First-principles data

crystal; space group; system; method; result
Ga4LaCa3; P4/mmm; -; r2SCAN meta-GGA; "ΔE_hull 79 meV/atom; atomization energy per atom 3.21 eV atom⁻¹; DOS at the Fermi level 0.57 per eV per atom; band value of the electronic specific heat coefficient 10.80 mJ/(mol K²); D_calc 4.46 g/cc"
AlGaSb2; P3m1; -; DFT (PBEsol); 298.15 K entropy 145.16 J/(mol K)
SnInP14; Pnma; -; r2SCAN meta-GGA; "atomization energy per atom 3.33 eV atom⁻¹; DOS at the Fermi level 0.34 per eV per atom; band value of the electronic specific heat coefficient 13.0 mJ/(mol K²); D_calc 3.09 g/cc; ΔE_f with SOC -0.018 eV atom⁻¹"
Zn2TiHf3; P4/mmm; -; r2SCAN meta-GGA; "ΔE_hull 47 meV/atom; atomization energy per atom 4.60 eV atom⁻¹; DOS at the Fermi level 0.65 per eV per atom; band value of the electronic specific heat coefficient 9.18 mJ/(mol K²); D_calc 10.64 g/cc; ΔE_f with SOC -0.155 eV atom⁻¹"
Co11TiZr; Imm2; -; r2SCAN meta-GGA; "ΔE_hull 26 meV/atom; atomization energy per atom 4.91 eV atom⁻¹; DOS at the Fermi level 0.75 per eV per atom; band value of the electronic specific heat coefficient 22.9 mJ/(mol K²); D_calc 8.33 g/cc"
Rh2CuSi; Immm; -; PBEsol+DMFT; coefficient of the T-linear term in the electronic heat capacity 4.008 mJ/(mol K²)
FeAl2V; Cccm; -; PBEsol+DMFT; coefficient of the T-linear term in the electronic heat capacity 26.564 mJ/(mol K²)
AuLaBa2O6; R-3; element: Au; a learned potential, harmonic, on a structure that the potential relaxed and DFT didn't; "MLIP ratio of the top to the bottom of the first phonon gap (1 if gapless) 1.24; vibrational zero-point energy calculated with a machine learning force field 54.1 meV/atom; vibrational entropy at 298 K from a machine-learning potential 265 J/(mol K); average vibrational frequency of Au from a machine-learning potential 213 cm⁻¹"
AgCa2F6; P-1; -; r2SCAN meta-GGA; "phonon entropy at 50 K 14.4 J/(mol K); phonon entropy at 100 K 58.5 J/(mol K); phonon entropy at 200 K 153.9 J/(mol K); phonon entropy at 298 K 227.7 J/(mol K); phonon entropy at 600 K 374.4 J/(mol K); phonon entropy at 1000 K 486.9 J/(mol K)"
Cr3Sr4O9; P1; -; r2SCAN+U; "phonon entropy at 50 K 24 J/(mol K); phonon entropy at 100 K 88 J/(mol K); phonon entropy at 200 K 224 J/(mol K); phonon entropy at 298 K 339 J/(mol K); phonon entropy at 600 K 584 J/(mol K); phonon entropy at 1000 K 781 J/(mol K)"
CoSrAs2O7; P21/c; -; r2SCAN+U; "constant-volume heat capacity at 50 K 40 J/(mol K); constant-volume heat capacity at 100 K 97 J/(mol K); constant-volume heat capacity at 200 K 165 J/(mol K); constant-volume heat capacity at 298 K 204 J/(mol K); constant-volume heat capacity at 600 K 250 J/(mol K); constant-volume heat capacity at 1000 K 264 J/(mol K)"
gamma AlTi; -; -; PBEsol+DMFT; coefficient of the T-linear term in the electronic heat capacity 5.830 mJ/(mol K²)
NiCoLaAs2; P4/nmm; -; r2SCAN meta-GGA; "atomization energy per atom 4.64 eV atom⁻¹; DOS at the Fermi level 0.57 per eV per atom; band value of the electronic specific heat coefficient 6.70 mJ/(mol K²); D_calc 7.96 g/cc"
Au5Pd; Cmmm; -; PBEsol+DMFT; coefficient of the T-linear term in the electronic heat capacity 4.440 mJ/(mol K²)
MnZn2Al6; P-62c; -; PBEsol+DMFT; coefficient of the T-linear term in the electronic heat capacity 13.554 mJ/(mol K²)
AgSb; C2/m; -; r2SCAN meta-GGA; "ΔE_hull 111 meV/atom; atomization energy per atom 2.60 eV atom⁻¹; DOS at the Fermi level 0.28 per eV per atom; band value of the electronic specific heat coefficient 1.32 mJ/(mol K²); D_calc 7.83 g/cc; ΔE_f with SOC 0.114 eV atom⁻¹"